According to hybrid DFT (HSE06), F6HgRbSc (P312) has a volume of the conventional unit cell (Z = 1) of 177.3 Å³ and a volume per atom of 19.70 Å³.

At the DFT-PBEsol level, CdGeP2 (R3m) shows a cell volume V (hexagonal axes) of 273.6 Å³, a number of atoms in the cell of 12 and a volume per atom of 22.80 Å³.

According to DFT (r2SCAN), ε-NTi2 (P42/mnm) has a cell volume V (6 atoms) of 73.62 Å³.

At the PET-OMat-S (machine-learned potential) level, ClKMoO5P (P4/nmm) shows a unit cell volume of 317.7 Å³, a number of atoms in the cell of 18 and a volume per atom of 17.65 Å³.

At the GAM level, Al2As6BGaIn2 (Cm) shows a unit-cell volume of 581.5 Å³, a number of atoms in the cell of 24 and a volume per atom of 24.23 Å³.

According to rev-vdW-DF2, MgSe3Sn2 (P4/nmm) has a volume of the unit cell (12 atoms) of 336.2 Å³ and a volume per atom of 28.02 Å³.

According to SCAN, NbO4Sc (Cmmm) has a volume of the conventional unit cell of 141.9 Å³ and a number of formula units Z of 2.

According to DFT-PBEsol, Fe2GeIn (Fm-3m) (remark: not the ground state) has a unit-cell volume (16 atoms) of 219.1 Å³ and a volume per atom of 13.69 Å³.

According to DFT-PBEsol, Co4Cu2NbTi3 (Amm2) has a cell volume V of 259.6 Å³ and a number of formula units Z of 2.

According to DFT (r2SCAN), Cu3Sr2Zn2 (C2/m) has a conventional cell volume of 290.8 Å³, a number of formula units Z of 2 and a volume per atom of 20.77 Å³.

At the PET-MAD-S 1.6 (machine-learned potential) level, As5Ga3In3Sb (Cm) shows a unit cell volume (Z = 2) of 635.7 Å³.

According to MACE-MPA-0 (machine-learned potential), CoIr4Ta3 (P4/mmm) has a unit cell volume of 123.3 Å³ and a number of formula units Z of 1.